* Pd5In2Al (space group Pbam, orthorhombic): r²SCAN electric field gradient Vzz at In 3.20 ×10²¹ V/m², electric field gradient asymmetry η at the indium nucleus 0.58, size of the In NMR quadrupolar coupling CQ 59.8 MHz, position of the highest-frequency peak in the indium NQR spectrum 9.68 MHz, electric field gradient Vzz at Al 2.05 ×10²¹ V/m², electric field gradient asymmetry η at the aluminum nucleus 0.37
* Ca4Sb2Te (space group I-42d, tetragonal), positive charge carriers (holes): r²SCAN + SOC Seebeck coefficient at 900 K and a carrier concentration of 1e+18 cm⁻³ 567 μV/K, Seebeck coefficient at 900 K and a carrier concentration of 1e+19 cm⁻³ 372 μV/K, Seebeck coefficient at 900 K and a carrier concentration of 1e+20 cm⁻³ 193 μV/K, Seebeck coefficient at 900 K and a carrier concentration of 1e+21 cm⁻³ 61 μV/K
* defect-spinel Al2S3, (110) facet, terminated by half a plane of Al, with Al3S6 beneath: r²SCAN azimuthally averaged tensile surface stress 1.4 N/m
* GaGeSi2N5 (space group Cm, monoclinic): r²SCAN D_calc 4.90 g/cc, cohesive energy 5.08 eV atom⁻¹
* K4LiPa3Te8 (space group R-3m, rhombohedral): r²SCAN+rVV10 net magnetization 0.25 μB per atom
* ZnBeTe2 (space group Pmn2_1, orthorhombic), Zn_Te, Wyck. 2a, frac. coords. 0 0.86 0.23: r²SCAN+rVV10 with HSE06 band edges zero-phonon energy for hole capture at a centre of charge -1 1.34 eV, E_rel (h⁺ capture at q = -1) 0.29 eV, average phonon energy for hole capture in charge state -1 28 meV, classical barrier for nonradiative hole capture in charge state -1 0.93 eV, luminescence peak if a centre of charge -1 captures a hole radiatively 1.05 eV, emission linewidth at 300 K for hole capture by the -1 charge state 0.30 eV
* InSiAs (space group Imm2, orthorhombic): r²SCAN+rVV10 D_calc 4.80 g/cc, decomposition energy ΔEd (compound minus competing phases) 93 meV atom⁻¹, cohesive energy 3.66 eV atom⁻¹
* γ-Y2Si2O7, Zr_Y: r²SCAN with HSE06 band edges E(1+/0) - E_VBM 5.31 eV, E_CBM - E(1+/0) 1.42 eV, E(0/1-) - E_VBM 6.48 eV, E_CBM - E(0/1-) 0.24 eV
* BaGa2O4 (space group Cc), electrons: r²SCAN + SOC Seebeck coefficient at 600 K and a carrier concentration of 1e+18 cm⁻³ -464 μV/K, Seebeck coefficient at 600 K and a carrier concentration of 1e+19 cm⁻³ -269 μV/K, Seebeck coefficient at 600 K and a carrier concentration of 1e+20 cm⁻³ -104 μV/K
* Ba3CoO5 (space group I4/mcm, tetragonal): r²SCAN+U convex hull distance ΔE_hull 0.0 meV atom⁻¹, D_calc 5.92 g/cc
* Rb2TlBi (space group P2_1/m, monoclinic): r²SCAN+rVV10 me*[010] 0.090 m₀, electron effective mass me* at 19° to [10−1] 0.23 m₀, electron effective mass me* at 2° to [101] 2.4 m₀
* In2S3 (space group Imm2, orthorhombic): r²SCAN+rVV10 average atomic basin volume of indium from Bader analysis 18.9 Å³, average atomic basin volume of sulfur from Bader analysis 30.5 Å³
* MgCu8Zn2 (space group Immm, orthorhombic): r²SCAN partial DOS of Cu 3d states at EF per eV and Cu atom 0.082, partial DOS of Zn 3d states at EF per eV and Zn atom 0.007
* defect chalcopyrite ZnGa2Te4 (space group I-4), at 600 K: r²SCAN+rVV10 lattice contribution to the thermal conductivity along a within one grain of size 100 nm 1.7 W/m-K, intragrain lattice thermal conductivity along b for a grain size of 100 nm 1.7 W/m-K, c-axis κph within one 100 nm crystallite 1.9 W/m-K
* ZnPtO3 (space group R-3, rhombohedral), electrons in the conduction band: HSE06 + SOC Seebeck coefficient at 300 K and a carrier concentration of 1e+18 cm⁻³ -672 μV/K, Seebeck coefficient at 300 K and a carrier concentration of 1e+19 cm⁻³ -473 μV/K, Seebeck coefficient at 300 K and a carrier concentration of 1e+20 cm⁻³ -277 μV/K, Seebeck coefficient at 300 K and a carrier concentration of 1e+21 cm⁻³ -98 μV/K
* AgAu2Zn (space group Immm): r²SCAN E_f -0.12 eV atom⁻¹
* melt-quenched amorphous Al40O60, Co_Al, site-averaged, EF at VBM, μ from fcc Co and fcc Al: r²SCAN (remark: the same calculation in HSE06 failed its lab check; a learned potential made the glass) formation energy of the defect with charge +1 5.54 eV, formation energy of the defect with charge 0 5.59 eV, formation energy of the defect with charge -1 7.23 eV, formation energy of the defect with charge -2 11.67 eV
* Rb2Ni(SO4)2·6H2O (space group P2_1/c, monoclinic): r²SCAN+U Nv at 300 K 2.7e+20 cm⁻³, energy separation to the next valence band of the same spin 0.00 eV, absolute VBM↑–VBM↓ separation 0.24 eV
* V3Pd7 (space group C2/m, monoclinic): r²SCAN E_f -0.28 eV atom⁻¹
* V2CrNi (space group P4/mmm, tetragonal): r²SCAN elastic tensor component C11 271 GPa, elastic tensor component C12 116 GPa, elastic tensor component C13 103 GPa, elastic tensor component C33 286 GPa, elastic tensor component C44 69.2 GPa, elastic tensor component C66 78.0 GPa
* Mg11Pd4Pt9 (space group Cmmm, orthorhombic): r²SCAN average atomic basin volume of magnesium from Bader analysis 5.2 Å³, average atomic basin volume of palladium from Bader analysis 21.1 Å³, average atomic basin volume of platinum from Bader analysis 25.9 Å³
* Mg2TaRh5B2 (space group P4/mbm, tetragonal): r²SCAN electric field gradient Vzz at Mg 0.19 ×10²¹ V/m², electric field gradient asymmetry η at the magnesium nucleus 0.70, size of the Mg NMR quadrupolar coupling CQ 0.927 MHz, position of the highest-frequency peak in the magnesium NQR spectrum 0.258 MHz, electric field gradient Vzz at Ta -12.4 ×10²¹ V/m², electric field gradient asymmetry η at the tantalum nucleus 0.00
* Pu7PBr12 (space group R-3, rhombohedral): r²SCAN+U g(EF) 0.80 per eV per atom
* CaSnN2 (space group R-3m), holes: HSE06 + SOC largest ratio of power factor to scattering time at 300 K 52 ×10¹⁰ W/(m K² s), largest ratio of power factor to scattering time at 600 K 120 ×10¹⁰ W/(m K² s), largest ratio of power factor to scattering time at 900 K 150 ×10¹⁰ W/(m K² s)
* C19H14NP (space group P-1): r²SCAN+rVV10 E_f 0.06 eV atom⁻¹
* Zr6GaBi2 (space group P-62m, hexagonal): r²SCAN Zr 4d orbital occupancy per atom 3.1, DOS-weighted average of E − EF over occupied Zr 4d states -1.55 eV, Ga 4s orbital occupancy per atom 1.1, DOS-weighted average of E − EF over occupied Ga 4s states -6.78 eV, Ga 4p orbital occupancy per atom 2.5, DOS-weighted average of E − EF over occupied Ga 4p states -2.10 eV
* Sc3Pt2Au3 (space group P-62m, hexagonal): r²SCAN E_f -1.02 eV atom⁻¹
* BaMgC4 (space group Cmmm), on the lattice of CaMgC4: LDA (remark: doubtful: the gap is so narrow that the bands may be crossed or inverted) calculated lowest direct bandgap 1.152 eV
* monoclinic ZrO2 (space group P21/c), C on O's site next to a vacancy of O: HSE (remark: C_O–v_O(+6) may not be converged; the host may rearrange around C_O(+4)) binding energy for (C_O–V_O)⁶⁺ formed from C_O⁴⁺ + V_O²⁺ (positive = bound) -0.10 eV
* AgTlInAlF6 (space group F-43m, cubic): LDA volume 14.3 Å^3/atom
* In7P2As3Sb2 (space group R3m, rhombohedral), under uniaxial strain of -2.25% in the [1-100] direction, other dimensions fixed: GGA-PBEsol lowest zone-centre optic mode frequency (negative when imaginary) 21.21 1/cm
* RbAuSeS2 (space group C2/c, monoclinic): HSE calculated VBM–CBM gap 2.34 eV